DFT results

L12 IrMn3; r2SCAN+D4; magnetic moment 3.7 μB per formula unit
GaNaF4 (No. 36); DFT-r2SCAN; total spin moment per formula unit 0.00 μB